Calculated properties

Q: What does B3LYP give for BaEu₂ZnO₅ in Pnma, No. 62?
A: The μ_spin(Eu) is 5.91 Bohr magnetons.